Computed values

[DFT-r2SCAN] Cs2AgGeCl5 in Cm: net magnetic moment = 0.00 μB/formula unit
[BEEF-vdW] CoNi2 in P-3m1: total spin moment per formula unit = 2.99 μB
[r²SCAN+D4] W26S53 in P1: magnetic moment per formula unit = 0.00 μB
[DFT-r2SCAN] Y2Zr2GaSb in I4mm: net magnetic moment per formula unit = 2.75 μB
[DFT-r2SCAN] Li8PuO6 in R-3: total magnetic moment per formula unit = 4.00 μB
[r²SCAN+rVV10] Cs3BP2 in C2/c: magnetic moment = 0.00 μB/formula unit
[r²SCAN+rVV10] SiTe2Se2 in P1: total magnetic moment per formula unit = 0.00 μB
[r²SCAN+rVV10] Cd2Zn5Fe2S10 in Pma2: total magnetic moment = 0.00 μB/formula unit